Simulation summary

When $\mathrm{Ge_{Si}}$ in orthorhombic Ba$_{2}$AgSi$_{3}$ (#70) (site 32h at 0.11 0.3 0.88, in the growth that favours it most) is calculated with r2SCAN with HSE06 band edges, the ΔH$_{f}$ (E$_{F}$ = E$_{VBM}$ + E$_{g}$/2) is 0.07 eV. We ran r2SCAN with HSE06 band edges on $\mathrm{V_{Au}}$ in tetragonal silver tetrafluoroaurate (AgAuF$_{4}$) (#140) (in the growth that favours it most) (remark: further charges may be stable) and found that its ΔH$_{f}$ (E$_{F}$ = E$_{VBM}$ + E$_{g}$/2) is 1.55 eV. When $\mathrm{H_{i}}$ in chalcopyrite BeSiAs$_{2}$ (in the growth that favours it most) is calculated with r2SCAN with HSE06 band edges, the ΔH$_{f}$ (E$_{F}$ = E$_{VBM}$ + E$_{g}$/2) is 2.18 eV. We ran r2SCAN+rVV10 with HSE06 band edges on $\mathrm{Re_{W}}$ in hexagonal W$_{3}$Te$_{2}$Se$_{4}$ (#187) (site 1a at 0 0 0, in the growth that favours it most) and found that its ΔH$_{f}$ (E$_{F}$ = E$_{VBM}$ + E$_{g}$/2) is 0.45 eV.